Simulation summary

| compound | symmetry | case | theory | remark | result |
|---|---|---|---|---|---|
| Mg2SeS | P3m1 | - | r²SCAN | - | V_zz(Se) 2.33 ×10²¹ V/m²; EFG asymmetry parameter η at the Se site 0.00; V_zz(S) -1.14 ×10²¹ V/m²; EFG asymmetry parameter η at the S site 0.00; absolute value of the nuclear quadrupole coupling constant of sulfur 1.92 MHz; S NQR frequency ν_NQR (highest line) 0.959 MHz |
| Rb2Pt3NpO12 | R-3m | - | r²SCAN | - | saturation magnetic polarisation J_s 0.13 T; DOS spin polarization at E_F -78 % |
| amorphous Y45Si37Mg18 oxide | - | - | r²SCAN | a learned potential made the glass | ΔE_form -3.349 eV atom⁻¹ |
| Sr7V8O24 | Pm-3m | - | r²SCAN | - | modulus of elasticity in shear 123 GPa; modulus of elasticity in tension 306 GPa |
| PtRh5Te12 | C2/m | - | r²SCAN+rVV10 | - | partial DOS of Pt 5d states at E_F per eV and Pt atom 0.13; partial DOS of Rh 4d states at E_F per eV and Rh atom 0.33; partial DOS of Te 5s states at E_F per eV and Te atom 0.008; partial DOS of Te 5p states at E_F per eV and Te atom 0.50 |
| Sr2IrGe | R3m | - | optB88-vdW | doubtful | Fermi-surface average of v_F 3.281 10⁵ m/s |
| Ba4Sb2O9 | P63/m | - | r²SCAN | - | highest polar longitudinal optical phonon frequency 715 cm⁻¹ |
| SrNiSn2 | Pnma | - | r²SCAN | - | product of resistivity and electron mean free path along the least favourable axis 40.3 ×10⁻¹⁶ Ω m² |
| OsClBr3 | Cc | Fe-on-Os substitution (FeOs), 1 out of 6 | HSE | doubtful: it includes the strain energy of another functional's geometry | substitution energy E_sub -1.97 eV |
| Rh2AuSn | Fm-3m | - | r²SCAN | - | cell volume per atom 16.1 Å³/atom |
| diindium tritelluride | C2/m | - | r²SCAN+rVV10 | - | elastic tensor component C44 9.8 GPa; elastic tensor component C55 23.1 GPa; elastic tensor component C66 14.2 GPa; elastic tensor component C15 -1.9 GPa; elastic tensor component C25 0.7 GPa; elastic tensor component C35 1.3 GPa |
| La2Pt4ZnGa3 | P-4m2 | - | r²SCAN | - | unscreened Drude plasma frequency ħω_p 3.97 eV; minimum unscreened plasma energy over polarizations 2.84 eV; lowest bulk plasmon energy 13.12 eV; negative of the ratio of the real to the imaginary part of the permittivity at 633 nm 0.38; solar absorptance α_s (opaque) 39 %; visible light transmittance of a 10 nm film 37 % |
| InNp2F8 | C2/m | - | r²SCAN | - | enthalpy of formation -3.67 eV atom⁻¹ |
| Si(111) contacted by RhIn | - | - | r²SCAN | - | specific interfacial energy -0.08 J/m^2 |
| K2TlTe2 | Ibam | - | r²SCAN+rVV10 | - | partial DOS of Tl 6s states at E_F per eV and Tl atom 0.48; partial DOS of Tl 6p states at E_F per eV and Tl atom 0.019; partial DOS of Te 5s states at E_F per eV and Te atom 0.004; partial DOS of Te 5p states at E_F per eV and Te atom 0.58 |
| C24H32Br2N4O6 | P-1 | - | r²SCAN+rVV10 | - | elastic tensor component C45 -1.3 GPa; elastic tensor component C46 -1.9 GPa; elastic tensor component C56 -5.2 GPa |
| Ag2HgSiSe3S | Cm | - | r²SCAN | - | powder d_eff 60.6 pm/V; maximum SHG coefficient d for parallel pump and harmonic polarizations 123 pm/V; nonlinear optical Miller delta δ_M 0.169 pm/V |
| Sr2AgHg | Amm2 | - | r²SCAN | - | visible light transmittance of a 10 nm film 54 %; spectral width of the indefinite-permittivity range 0.00 eV; average interband ε₂ between 800 and 2500 nm 36 |
| Sr4GeTeBr2 | P2/m | - | r²SCAN+rVV10 | - | cell volume per atom 34.9 Å³/atom |
| La2AgInS5 | Cmc21 | - | r²SCAN | - | enthalpy of formation -1.62 eV atom⁻¹ |
| Sc0.65Y0.35VO4 | I41/a | random-alloy phase | r²SCAN | - | cell volume per atom 10.9 Å³/atom |
| Ca2Fe(PO4)2·4H2O | P-1 | - | r²SCAN+U | - | effective electron mass along a direction 6° from [010] 41 m_0 |
| SrCaZn2F8 | I-4 | - | r²SCAN | - | pressure derivative of the band gap 47.4 meV/GPa; calculated volumetric deformation potential of the energy gap -3.40 eV; calculated rate of change of the minimum vertical gap with the natural logarithm of volume -3.40 eV; bulk modulus −V(∂P/∂V) 71.7 GPa |
| M'-ytterbium orthotantalate | - | - | r²SCAN shifted to the HSE06 gap | - | threshold energy for direct absorption of 1 per micrometer 4.63 eV; calculated offset of the absorption onset above the band gap 0.01 eV; threshold energy for direct absorption of 10 per micrometer 5.39 eV; 589 nm absorption coefficient due to k-conserving transitions 0.00 per μm; theoretical maximum power conversion efficiency of a 0.5 μm thick solar cell from direct absorption 0.0 % |
| Hf2(CN2)N2 | P-3m1 | (10-10) slab, half a layer of CN2 termination above HfN, from the bulk band edges | HSE | - | surface ionization potential (IP) 5.71 eV |
| In3AlAs4 | P-43m | - | PET-OMat-S+D3(BJ) (machine-learned potential) | - | isotropic average of the lattice thermal conductivity tensor at 300 K 15.22 W/m-K; isotopically pure lattice thermal conductivity κ_pure at 300 K, averaged over x, y and z 15.24 W/m-K |
| Be2GeSiP4 | I-4 | - | r²SCAN shifted to the HSE06 gap | - | calculated offset of the absorption onset above the band gap 1.01 eV; threshold energy for direct absorption of 10 per micrometer 3.55 eV; 589 nm absorption coefficient due to k-conserving transitions 0.10 per μm; theoretical maximum power conversion efficiency of a 0.5 μm thick solar cell from direct absorption 7.6 % |
| Li2Sr2N | R-3m | - | vdW-DF3-opt2 | - | magnetic moment 0.00 μ_B/atom |
| KIrBeH6 | P312 | - | r²SCAN | - | E above hull 40 meV/atom; E_coh 3.15 eV atom⁻¹; mass per unit volume 4.33 g/cc; SOC-corrected formation energy -0.286 eV atom⁻¹ |
| Pd12Au6Sb | R-3 | - | r²SCAN | - | V_zz(Sb) 0.97 ×10²¹ V/m²; EFG asymmetry parameter η at the Sb site 0.00; absolute value of the nuclear quadrupole coupling constant of antimony 12.8 MHz; Sb NQR frequency ν_NQR (highest line) 3.83 MHz |
| magnesium metavanadate | P-3 | - | r²SCANh | - | magnetic moment 0.00 μ_B/atom |
| GaAl6Sb7 | R3 | - | MPB, on r²SCAN with the gap of HSE06 | - | smallest centre-to-centre separation of a waveguide pair at λ = 1310 nm 915 nm |